Task: estimate the rVV10 result for substitutional vanadium on the Se site (site 1 of 2) in γ-indium monoselenide (1 out of 14).
Answer: total magnetization of the cell 2.997 μB and largest local spin magnetic moment μ_spin 2.423 μB